DFT results

Within r2SCAN+rVV10, Hg2TeS in I-42d is found to have an E_above_hull of 35 meV/atom, a cohesive energy per atom of 1.93 eV per atom, an electronic density of states at the Fermi level N(E_F) of 0.004 per eV per atom, a band value of the electronic specific heat coefficient of 0.04 mJ/(mol K²), a mass density of 7.80 g/cm3 and an E_form (SOC) of -0.181 eV per atom.
Sr2Rh4BiAs3 in P-4m2 was studied in r2SCAN, where its E_above_hull equals 110 meV/atom, its cohesive energy per atom equals 4.33 eV per atom, its electronic density of states at the Fermi level N(E_F) equals 0.53 per eV per atom, its band value of the electronic specific heat coefficient equals 12.6 mJ/(mol K²), its mass density equals 8.47 g/cm3 and its E_form (SOC) equals -0.687 eV per atom.
RuRhSn4 in I4/mcm was studied in r2SCAN, where its E_above_hull equals 80 meV/atom, its cohesive energy per atom equals 4.33 eV per atom, its electronic density of states at the Fermi level N(E_F) equals 0.43 per eV per atom, its band value of the electronic specific heat coefficient equals 6.12 mJ/(mol K²), its mass density equals 9.48 g/cm3 and its E_form (SOC) equals -0.199 eV per atom.
Within r2SCAN+U, Ba3MnHf2O9 in P-3m1 is found to have an isochoric heat capacity C_V at T = 50 K of 56 J/(mol K), an isochoric heat capacity C_V at T = 100 K of 144 J/(mol K), an isochoric heat capacity C_V at T = 200 K of 255 J/(mol K), an isochoric heat capacity C_V at T = 298 K of 306 J/(mol K), an isochoric heat capacity C_V at T = 600 K of 354 J/(mol K) and an isochoric heat capacity C_V at T = 1000 K of 366 J/(mol K).
Within r2SCAN, La6Al2GeS14 in P3 is found to have an isochoric heat capacity C_V at T = 50 K of 138 J/(mol K), an isochoric heat capacity C_V at T = 100 K of 315 J/(mol K), an isochoric heat capacity C_V at T = 200 K of 472 J/(mol K), an isochoric heat capacity C_V at T = 298 K of 522 J/(mol K), an isochoric heat capacity C_V at T = 600 K of 559 J/(mol K) and an isochoric heat capacity C_V at T = 1000 K of 568 J/(mol K).
Within r2SCAN, BaSrYCu4O8 in Amm2 is found to have an E_above_hull of 12 meV/atom, a cohesive energy per atom of 4.98 eV per atom, an electronic density of states at the Fermi level N(E_F) of 0.16 per eV per atom, a band value of the electronic specific heat coefficient of 5.5 mJ/(mol K²) and a mass density of 5.90 g/cm3.
LaAuIn2 in I4/mmm was studied in r2SCAN, where its E_above_hull equals 59 meV/atom, its cohesive energy per atom equals 3.70 eV per atom, its electronic density of states at the Fermi level N(E_F) equals 0.48 per eV per atom, its band value of the electronic specific heat coefficient equals 4.52 mJ/(mol K²), its mass density equals 9.18 g/cm3 and its E_form (SOC) equals -0.663 eV per atom.
Ba3SrLa2Te6 in C2/m was studied in r2SCAN+rVV10, where its E_above_hull equals 28 meV/atom, its cohesive energy per atom equals 4.66 eV per atom, its electronic density of states at the Fermi level N(E_F) equals 0.40 per eV per atom, its band value of the electronic specific heat coefficient equals 11.2 mJ/(mol K²), its mass density equals 5.58 g/cm3 and its E_form (SOC) equals -1.976 eV per atom.
In3P2As in Pmn21 was studied in PBEsol, where its softest optical mode frequency at q = 0 (negative if unstable) equals 44.43 cm⁻¹, its mean linear thermal expansivity at 300 K equals 4.285 10⁻⁶/K, its average Grüneisen parameter at 300 K equals 0.556, its heat capacity at constant pressure (300 K) equals 138.42 J/(mol K) and its entropy at 298.15 K equals 209.64 J/(mol K).
When unstrained Ru (A3, P63/mmc) is measured, the Sommerfeld coefficient is 2.8 mJ/(mol K²). hcp Ru in P63/mmc (ε_biax = +0.8% in the (0001) plane) was studied in PBEsol+DMFT, where its coefficient of the T-linear term in the electronic heat capacity equals 2.262 mJ/(mol K²).
Within r2SCAN, Li3MnPdO6 in C2 is found to have an E_above_hull of 115 meV/atom, a cohesive energy per atom of 4.23 eV per atom, an electronic density of states at the Fermi level N(E_F) of 0.27 per eV per atom, a band value of the electronic specific heat coefficient of 7.0 mJ/(mol K²) and a mass density of 4.44 g/cm3.
Within r2SCAN, Mg2CoSn2 in P21/m is found to have an E_above_hull of 110 meV/atom, a cohesive energy per atom of 2.98 eV per atom, an electronic density of states at the Fermi level N(E_F) of 0.43 per eV per atom, a band value of the electronic specific heat coefficient of 5.10 mJ/(mol K²), a mass density of 5.45 g/cm3 and an E_form (SOC) of -0.047 eV per atom.
Within r2SCAN, Mn2Hf3S8 in C2/m is found to have a phonon entropy S_ph(50 K) of 44 J/(mol K), a phonon entropy S_ph(100 K) of 131 J/(mol K), a phonon entropy S_ph(200 K) of 287 J/(mol K), a phonon entropy S_ph(298 K) of 400 J/(mol K), a phonon entropy S_ph(600 K) of 616 J/(mol K) and a phonon entropy S_ph(1000 K) of 779 J/(mol K).
Y3ScS6 in R-3 was studied in r2SCAN, where its phonon entropy S_ph(50 K) equals 24 J/(mol K), its phonon entropy S_ph(100 K) equals 86 J/(mol K), its phonon entropy S_ph(200 K) equals 206 J/(mol K), its phonon entropy S_ph(298 K) equals 293 J/(mol K), its phonon entropy S_ph(600 K) equals 459 J/(mol K) and its phonon entropy S_ph(1000 K) equals 585 J/(mol K).
Within r2SCAN, Cu2MnS3 in C2/m is found to have an E_above_hull of 70 meV/atom, a cohesive energy per atom of 3.81 eV per atom, an electronic density of states at the Fermi level N(E_F) of 0.41 per eV per atom, a band value of the electronic specific heat coefficient of 5.82 mJ/(mol K²) and a mass density of 4.51 g/cm3.
Ag2Cr2RhS6 in C2/m was studied in r2SCAN, where its isochoric heat capacity C_V at T = 50 K equals 64 J/(mol K), its isochoric heat capacity C_V at T = 100 K equals 134 J/(mol K), its isochoric heat capacity C_V at T = 200 K equals 217 J/(mol K), its isochoric heat capacity C_V at T = 298 K equals 245 J/(mol K), its isochoric heat capacity C_V at T = 600 K equals 266 J/(mol K) and its isochoric heat capacity C_V at T = 1000 K equals 272 J/(mol K).
HfTi2Ni4As4 in Pm was studied in r2SCAN, where its E_above_hull equals 0.0 meV/atom, its cohesive energy per atom equals 4.94 eV per atom, its electronic density of states at the Fermi level N(E_F) equals 0.21 per eV per atom, its band value of the electronic specific heat coefficient equals 5.4 mJ/(mol K²), its mass density equals 8.19 g/cm3 and its E_form (SOC) equals -0.775 eV per atom.
Ti3BTe in P21/m was studied in r2SCAN, where its E_above_hull equals 87 meV/atom, its cohesive energy per atom equals 5.13 eV per atom, its electronic density of states at the Fermi level N(E_F) equals 0.65 per eV per atom, its band value of the electronic specific heat coefficient equals 7.65 mJ/(mol K²), its mass density equals 6.11 g/cm3 and its E_form (SOC) equals -0.620 eV per atom.
Within PBEsol+DMFT, MoN in R3m is found to have a coefficient of the T-linear term in the electronic heat capacity of 1.982 mJ/(mol K²).
Li2PbGeS4 in I-42m (temperature: 300) was studied in PET-MAD, anharmonic (SCPH), at 300 K, on a structure that the potential relaxed and DFT didn't, where its V(300 K) from SCPH with an ML potential equals 21.45 Å³/atom and its vibrational entropy at 300 K from SCPH with a machine-learning potential equals 248.0 J/(mol K).
The (110) surface of Fe4Al3Si in P4/mmm (4.0 Å film) was studied in PBEsol+DMFT, where its coefficient of the T-linear term in the electronic heat capacity equals 118.96 mJ/(mol K²).
Within r2SCAN, Ag7SeS3 in Cm is found to have an E_above_hull of 41 meV/atom, a cohesive energy per atom of 2.94 eV per atom, an electronic density of states at the Fermi level N(E_F) of 0.35 per eV per atom, a band value of the electronic specific heat coefficient of 8.9 mJ/(mol K²) and a mass density of 6.79 g/cm3.
Within r2SCAN, Sr4(CN2)N2 in Pnma is found to have an isochoric heat capacity C_V at T = 50 K of 52.2 J/(mol K), an isochoric heat capacity C_V at T = 100 K of 111.6 J/(mol K), an isochoric heat capacity C_V at T = 200 K of 162.9 J/(mol K), an isochoric heat capacity C_V at T = 298 K of 183.6 J/(mol K), an isochoric heat capacity C_V at T = 600 K of 206.1 J/(mol K) and an isochoric heat capacity C_V at T = 1000 K of 216.0 J/(mol K).
RbLaO2 in R-3m was studied in PET-OMAD-S (machine-learned potential), where its entropy at 298.15 K equals 128.68 J/(mol K).
Mn4Pd5 in I4/mmm (on the lattice of Mn4Co5) was studied in PBEsol+DMFT, where its coefficient of the T-linear term in the electronic heat capacity equals 49.446 mJ/(mol K²).
Within r2SCAN, W2IrRu in Cmmm is found to have a softest optical mode frequency at q = 0 (negative if unstable) of 77.44 cm⁻¹, a mean linear thermal expansivity at 300 K of 6.443 10⁻⁶/K, an average Grüneisen parameter at 300 K of 2.437, a heat capacity at constant pressure (300 K) of 98.92 J/(mol K) and an entropy at 298.15 K of 143.72 J/(mol K).
YScRuAg in P4mm was studied in PBEsol+DMFT, where its coefficient of the T-linear term in the electronic heat capacity equals 5.596 mJ/(mol K²).
Within r2SCAN, La2(CN2)NCl in Cmmm is found to have a phonon entropy S_ph(50 K) of 16.1 J/(mol K), a phonon entropy S_ph(100 K) of 53.2 J/(mol K), a phonon entropy S_ph(200 K) of 120.4 J/(mol K), a phonon entropy S_ph(298 K) of 170.8 J/(mol K), a phonon entropy S_ph(600 K) of 273.0 J/(mol K) and a phonon entropy S_ph(1000 K) of 355.6 J/(mol K).
Pd6ZnAl3 in P21/m was studied in r2SCAN, where its E_above_hull equals 52 meV/atom, its cohesive energy per atom equals 4.43 eV per atom, its electronic density of states at the Fermi level N(E_F) equals 0.30 per eV per atom, its band value of the electronic specific heat coefficient equals 7.2 mJ/(mol K²) and its mass density equals 9.12 g/cm3.
Within r2SCAN, Ba2Ag3Ga5 in P-4m2 is found to have an E_above_hull of 34 meV/atom, a cohesive energy per atom of 3.05 eV per atom, an electronic density of states at the Fermi level N(E_F) of 0.41 per eV per atom, a band value of the electronic specific heat coefficient of 9.8 mJ/(mol K²) and a mass density of 6.76 g/cm3.
RbFeNbTe3 in P21/m was studied in r2SCAN+rVV10, where its E_above_hull equals 26 meV/atom, its cohesive energy per atom equals 3.96 eV per atom, its electronic density of states at the Fermi level N(E_F) equals 0.06 per eV per atom, its band value of the electronic specific heat coefficient equals 0.78 mJ/(mol K²), its mass density equals 5.89 g/cm3 and its E_form (SOC) equals -0.615 eV per atom.
Na2UHf2Te6 in C2/m was studied in r2SCAN+rVV10, where its E_above_hull equals 34 meV/atom, its cohesive energy per atom equals 4.36 eV per atom, its electronic density of states at the Fermi level N(E_F) equals 0.35 per eV per atom, its band value of the electronic specific heat coefficient equals 9.1 mJ/(mol K²), its mass density equals 6.86 g/cm3 and its E_form (SOC) equals -1.015 eV per atom.